First-principles data

According to r2SCAN shifted to the HSE06 gap, DyCoH6 (space group R-3m) has a refractive index at 589 nm (across c) of 2.59 and a refractive index at 589 nm (along c) of 2.69.
At the r2SCAN+U shifted to the HSE06 gap level, Ca2FeAlO5 (space group Ima2) shows a refractive index at 589 nm (along a) of 1.88, a refractive index at 589 nm (along b) of 2.00 and a refractive index at 589 nm (along c) of 1.98. Experiment gives it a refractive index of 2.01 (brownmillerite) and a refractive index of 1.98.
At the r2SCAN+rVV10 shifted to the HSE06 gap level, C7H17NO2Si (space group P2_1, monoclinic) shows a refractive index at 589 nm (at 27° from c) of 1.56, a refractive index at 589 nm (along b) of 1.59 and a refractive index at 589 nm (at 39° from a) of 1.62.
According to r2SCAN+rVV10 shifted to the HSE06 gap, Cs2MgBr3Cl (space group Immm) has a refractive index at 589 nm (along a) of 1.74, a refractive index at 589 nm (along b) of 1.76 and a refractive index at 589 nm (along c) of 1.76.
At the r2SCAN+rVV10 shifted to the HSE06 gap level, C32H26O6 (space group P-1) shows a refractive index at 589 nm (at 34° from a) of 1.61, a refractive index at 589 nm (at 48° from c) of 2.08 and a refractive index at 589 nm (at 45° from b) of 2.11.
According to r2SCAN shifted to the HSE06 gap, Li2BaTiS4 (space group I-42m, tetragonal) has a refractive index at 589 nm (across c) of 2.35 and a refractive index at 589 nm (along c) of 2.38.
According to r2SCAN+rVV10 shifted to the HSE06 gap, Nd3N2SeBr (space group Pnma, orthorhombic) has a refractive index at 589 nm (along a) of 2.63, a refractive index at 589 nm (along b) of 2.64 and a refractive index at 589 nm (along c) of 2.69.
At the r2SCAN shifted to the HSE06 gap level, Mg2CoCr3S8 (space group R-3m, rhombohedral) shows a refractive index at 589 nm (across c) of 2.89 and a refractive index at 589 nm (along c) of 3.00.
At the r2SCAN shifted to the HSE06 gap level, Pm6ZnSi2S14 (space group P3) shows a refractive index at 589 nm (across c) of 2.68 and a refractive index at 589 nm (along c) of 2.66.
According to r2SCAN+U shifted to the HSE06 gap, ZnNiF4 (space group Cmmm, orthorhombic) has a refractive index at 589 nm (along a) of 1.53, a refractive index at 589 nm (along b) of 1.54 and a refractive index at 589 nm (along c) of 1.56.
At the r2SCAN shifted to the HSE06 gap + SOC level, Na2LiTlCl4 (space group Cmcm, orthorhombic) shows a refractive index at 589 nm (along a) of 1.80, a refractive index at 589 nm (along b) of 1.81 and a refractive index at 589 nm (along c) of 1.79.
At the r2SCAN shifted to the HSE06 gap level, YVIr2Sb2 (space group Pmn2_1, orthorhombic) shows a refractive index at 589 nm (along a) of 5.72, a refractive index at 589 nm (along b) of 5.26 and a refractive index at 589 nm (along c) of 5.58.
According to r2SCAN+U+rVV10 shifted to the HSE06 gap, K3Tl3NiBr8 (space group R-3m, rhombohedral) has a refractive index at 589 nm (across c) of 1.87 and a refractive index at 589 nm (along c) of 1.93.
According to r2SCAN+rVV10 shifted to the HSE06 gap, Ba2ScNpS6 (space group P2_1/c, monoclinic) has a refractive index at 589 nm (at 15° from c) of 2.96, a refractive index at 589 nm (at 50° from a) of 3.15 and a refractive index at 589 nm (along b) of 3.23.
At the r2SCAN shifted to the HSE06 gap level, LaZnSbO (space group R-3m, rhombohedral) shows a refractive index at 589 nm (across c) of 3.74 and a refractive index at 589 nm (along c) of 3.93.
According to r2SCAN+rVV10 shifted to the HSE06 gap, Rb4CrS4 (space group P4_2/nmc, tetragonal) has a refractive index at 589 nm (across c) of 2.13 and a refractive index at 589 nm (along c) of 2.06.
According to r2SCAN+U+rVV10 shifted to the HSE06 gap, C4H9Li2MoNO9 (space group C2/m, monoclinic) has a refractive index at 589 nm (at 22° from a) of 1.70, a refractive index at 589 nm (along b) of 1.79 and a refractive index at 589 nm (at 16° from c) of 1.80.
According to r2SCAN+rVV10 shifted to the HSE06 gap, Ag2GeF8 (space group C2/m) has a refractive index at 589 nm (along b) of 1.77, a refractive index at 589 nm (at 41° from a) of 1.88 and a refractive index at 589 nm (at 33° from c) of 2.09.
At the r2SCAN+rVV10 shifted to the HSE06 gap level, Ta3SeBr6Cl (space group P3m1, trigonal) shows a refractive index at 589 nm (across c) of 2.34 and a refractive index at 589 nm (along c) of 2.73.
At the r2SCAN shifted to the HSE06 gap level, zeta-V2O5 (space group C2/m) shows a refractive index at 589 nm (at 30° from a) of 2.32, a refractive index at 589 nm (along b) of 2.42 and a refractive index at 589 nm (at 50° from c) of 2.43. Measurements on V2O5 (Pmmn) find a refractive index of 2.42.
At the r2SCAN+rVV10 shifted to the HSE06 gap level, TlInSiS4 (space group Pnma, orthorhombic) shows a refractive index at 589 nm (along a) of 2.47, a refractive index at 589 nm (along b) of 2.34 and a refractive index at 589 nm (along c) of 2.40.
At the r2SCAN+U shifted to the HSE06 gap level, RbMoF6 (space group Immm, orthorhombic) shows a refractive index at 589 nm (along a) of 1.41, a refractive index at 589 nm (along b) of 1.42 and a refractive index at 589 nm (along c) of 1.41.
At the r2SCAN shifted to the HSE06 gap level, Ca2Cu3O5 (space group Cmmm) shows a refractive index at 589 nm (along a) of 3.13, a refractive index at 589 nm (along b) of 2.68 and a refractive index at 589 nm (along c) of 1.93.
At the r2SCAN+rVV10 shifted to the HSE06 gap level, Cs2Ce2NpS6 (space group C2/m, monoclinic) shows a refractive index at 589 nm (perpendicular to the ab plane) of 1.97, a refractive index at 589 nm (along b) of 2.43 and a refractive index at 589 nm (along a) of 2.43.